{"compound": "RbK2ZrF7", "space_group": "Cm", "method": "r2SCAN", "mean Bader charge (Rb) [e]": 0.92, "mean Bader charge (K) [e]": 0.90, "mean Bader charge (Zr) [e]": 2.87, "mean Bader charge (F) [e]": -0.80}
{"compound": "RaAu2SnS4", "space_group": "Pban", "method": "r2SCAN", "shear modulus [GPa]": 12, "Young's modulus [GPa]": 32}
{"compound": "Mg3Ti4Al", "space_group": "P4/mmm", "system": "using the Mg3Sc4Al cell parameters", "method": "optB86b-vdW", "net magnetic moment [μB/atom]": 0.12}
{"compound": "amorphous O-In-Ga-Zn (14.3 at.% In, 14.3 at.% Ga and 14.3 at.% Zn, balance O)", "system": "tellurium replacing gallium (Te_Ga), site average", "method": "HSE06", "remark": "this method failed its lab check; a learned potential made the glass", "transition level above valence band (+3/+2) [eV]": 1.92, "transition level below conduction band (+3/+2) [eV]": 0.77, "transition level above valence band (+2/+1) [eV]": 1.04, "transition level below conduction band (+2/+1) [eV]": 1.65, "transition level above valence band (+3/+1) [eV]": 1.48, "transition level below conduction band (+3/+1) [eV]": 1.21}
{"compound": "zirconium(IV) oxide", "space_group": "P42/nmc", "system": "niobium replacing zirconium (Nb_Zr)", "method": "HSE06", "zero phonon line (hole capture at charge 0) [eV]": 3.89, "relaxation energy (hole capture at charge 0) [eV]": 1.03, "mean phonon energy (hole capture at charge 0) [meV]": 71, "lower bound on the Huang Rhys factor (hole capture at charge 0)": 14.6, "classical barrier to nonradiative capture (hole capture at charge 0) [eV]": 1.97, "emission peak if radiative (hole capture at charge 0) [eV]": 2.85}
{"compound": "LaMnTiGe2", "space_group": "I-4m2", "method": "PBEsol", "net magnetic moment [μB/atom]": 0.31}
{"compound": "ScPt2Au", "space_group": "I4/mmm", "method": "r2SCAN", "electrons per atom (filled shells, Sc 3d)": 1.8, "band centre from the Fermi level (filled shells, Sc 3d) [eV]": -2.93, "electrons per atom (filled shells, Pt 5d)": 9.1, "band centre from the Fermi level (filled shells, Pt 5d) [eV]": -3.01, "electrons per atom (filled shells, Au 5d)": 9.6, "band centre from the Fermi level (filled shells, Au 5d) [eV]": -4.83}
{"compound": "Ca2NiMnCm2O8", "space_group": "Cm", "method": "r2SCAN+U", "nearest neighbours (Mn–O) [Å]": 1.86, "nearest neighbours (Ni–O) [Å]": 1.98, "nearest neighbours (Ca–O) [Å]": 2.21, "nearest neighbours (Cm–O) [Å]": 2.23}
{"compound": "calcium zirconium trioxide", "space_group": "Cmcm", "method": "r2SCAN", "electron density of states mass [m_e]": 0.89, "effective density of conduction states at 300 K [per cm³]": 2.1e+19, "distance to the next conduction band [eV]": 0.57, "hole mass [m_e]": 1.2, "hole density of states mass [m_e]": 1.4, "effective density of valence states at 300 K [per cm³]": 4.1e+19}
{"compound": "Zr3RhPdAuZn3", "space_group": "P-6", "method": "r2SCAN", "mean Bader charge (Zr) [e]": 1.63, "mean Bader charge (Rh) [e]": -1.76, "mean Bader charge (Pd) [e]": -1.49, "mean Bader charge (Au) [e]": -1.29, "mean Bader charge (Zn) [e]": -0.12}
{"compound": "RbAg2ZnF5", "space_group": "Immm", "method": "r2SCAN", "electrons per atom (filled shells, F 2p)": 5.8, "band centre from the valence band top (filled shells, F 2p) [eV]": -3.52}
{"compound": "MgGaAlSiN4", "space_group": "I-4", "method": "r2SCAN", "bulk modulus [GPa]": 198}
{"compound": "Zr3CoBi", "space_group": "P21/m", "method": "r2SCAN", "elastic constant (C11) [GPa]": 151, "elastic constant (C12) [GPa]": 80.2, "elastic constant (C13) [GPa]": 65.9, "elastic constant (C22) [GPa]": 133, "elastic constant (C23) [GPa]": 83.0, "elastic constant (C33) [GPa]": 184}
{"compound": "SrPtZnAl2", "space_group": "I4mm", "method": "HSEsol", "lowest optical phonon at the zone centre (negative if imaginary) [cm⁻¹]": 90.47}
{"compound": "CsLiCeS3", "space_group": "P21/m", "method": "r2SCAN+rVV10", "hole mass (at 7° from c) [m_e]": 2.9, "hole mass (along b) [m_e]": 4.4, "hole mass (at 7° from the normal to the bc plane) [m_e]": 22}
{"compound": "In4Ga2Se5S", "space_group": "P3m1", "system": "pressure: 2 GPa", "method": "HSE06+D3", "lattice constant a [Å]": 3.854, "lattice constant c [Å]": 24.05, "density [g/cm³]": 5.506, "mean distance to the nearest neighbour [Å]": 2.540, "shortest distance from In to its first shell of neighbours [Å]": 2.501, "longest distance from In to its first shell of neighbours [Å]": 2.751}